{"compound": "SrHF", "space_group": "P4/nmm", "method": "r2SCAN meta-GGA", "quadrupole coupling size (H) [MHz]": 0.0015, "highest NQR line (H) [MHz]": 0.0011, "field gradient Vzz (F) [×10²¹ V/m²]": 0.098, "field gradient's asymmetry (F)": 0.00}
{"compound": "hexagonal ZrTi6Sb6 (zirconium titanium antimonide)", "space_group": "P6/mmm, no. 191", "method": "r2SCAN meta-GGA", "quadrupole coupling size (Ti) [MHz]": 29.1, "highest NQR line (Ti) [MHz]": 5.90}
{"compound": "ScZrPt2", "space_group": "Cmcm", "method": "r2SCAN meta-GGA", "quadrupole coupling size (Zr) [MHz]": 5.75, "highest NQR line (Zr) [MHz]": 1.54}
{"compound": "monoclinic CsCrP2Se3S4", "space_group": "C2, no. 5", "method": "r2SCAN+rVV10", "quadrupole coupling size (Cr) [MHz]": 0.459, "highest NQR line (Cr) [MHz]": 0.234, "field gradient Vzz (P) [×10²¹ V/m²]": 2.31, "field gradient's asymmetry (P)": 0.40}
{"compound": "Ba2LaTi3O9", "space_group": "Cmmm", "method": "r2SCAN+U", "quadrupole coupling size (La) [MHz]": 26.6, "highest NQR line (La) [MHz]": 5.60}
{"compound": "monoclinic CsDyMo2O8 (cesium dysprosium molybdenum oxide)", "space_group": "P2/c, no. 13", "method": "r2SCAN meta-GGA", "quadrupole coupling size (Mo) [MHz]": 4.30, "highest NQR line (Mo) [MHz]": 1.25}
{"compound": "rhombohedral ZnTiSn(PO4)3", "space_group": "R3c, no. 161", "method": "r2SCAN+U", "quadrupole coupling size (Ti) [MHz]": 54.7, "highest NQR line (Ti) [MHz]": 11.7, "field gradient Vzz (Sn) [×10²¹ V/m²]": 0.64, "field gradient's asymmetry (Sn)": 0.00, "field gradient Vzz (P) [×10²¹ V/m²]": 1.87, "field gradient's asymmetry (P)": 0.74}
{"compound": "rhombohedral ZrPd12Cu6 intermetallic", "space_group": "R-3, no. 148", "method": "r2SCAN meta-GGA", "quadrupole coupling size (Cu) [MHz]": 3.74, "highest NQR line (Cu) [MHz]": 1.92}
{"compound": "monoclinic Ca2MgFeO6 (calcium magnesium iron oxide)", "space_group": "C2/m, no. 12", "method": "r2SCAN+U", "quadrupole coupling size (Mg) [MHz]": 0.782, "highest NQR line (Mg) [MHz]": 0.223, "field gradient Vzz (Fe) [×10²¹ V/m²]": -0.21, "field gradient's asymmetry (Fe)": 0.62}
{"compound": "C10H16BrN2S4Sb", "space_group": "P-1", "method": "r2SCAN+rVV10", "quadrupole coupling size (Br) [MHz]": 178, "highest NQR line (Br) [MHz]": 89.0}
{"compound": "rhombohedral Rb2K2HgAs2 (rubidium potassium mercury arsenide)", "space_group": "R-3m, no. 166", "method": "r2SCAN+rVV10", "quadrupole coupling size (K) [MHz]": 0.595, "highest NQR line (K) [MHz]": 0.297, "field gradient Vzz (As) [×10²¹ V/m²]": 15.1, "field gradient's asymmetry (As)": 0.00, "quadrupole coupling size (As) [MHz]": 114, "highest NQR line (As) [MHz]": 56.8}
{"compound": "KZrCl14", "space_group": "P1", "method": "r2SCAN+rVV10", "quadrupole coupling size (Zr) [MHz]": 14.6, "highest NQR line (Zr) [MHz]": 4.16}